Computed values

Task: estimate the DFT-r2SCAN result for ZrSiTe (I4/mmm).
Answer: net magnetic moment 0.00 μB per formula unit

Task: estimate the mBEEF result for GaIn₅Co₈Ru₂ (I4/mmm) (remark: another spin order may be lower).
Answer: net moment 13.06 μB/formula unit

Task: estimate the r2SCAN+rVV10 result for Zn₂SrAs₂ (P3̄m1).
Answer: magnetic moment 0.00 μB/formula unit

Q: What does DFT-HSE06 give for IrCo2Ni2Al5 (R3m) (remark: another spin order may be lower)?
A: The total magnetic moment is 2.84 μB per formula unit.

Q: What does r2SCAN+rVV10 give for Li2CdGeO4 (Pmn21)?
A: The magnetic moment is 0.00 μB per formula unit.

Q: What does DFT-r2SCAN give for MnTiSi₂ (Immm)?
A: The net magnetic moment per f.u. is 0.00 Bohr magnetons.

Q: What does DFT-PBEsol give for PtCo₂Mo (I4/mmm)?
A: The magnetic moment is 0.00 μB per formula unit.

Q: What does DFT-PBEsol give for Ni₅Co (Cmmm)?
A: The total spin moment is 4.89 μB per formula unit.

Q: What does DFT-r2SCAN give for Al₅PtCo₄ (P4/mmm)?
A: The net moment per formula unit is 0.00 μB.

Q: What does DFT-r2SCAN give for Rh₃FeZr₄ (P4/mmm)?
A: The net magnetic moment is 0.00 μB/formula unit.

Task: estimate the PBE+U result for MnBe₃NaF₉ (P6̄c2) (remark: another spin order may be lower).
Answer: net magnetic moment 5.00 μB per formula unit

Q: What does r2SCAN+U give for V₁₀BaO₁₅ (Cmce) (remark: the magnetic order is undecided)?
A: The net magnetic moment per f.u. is 0.00 Bohr magnetons.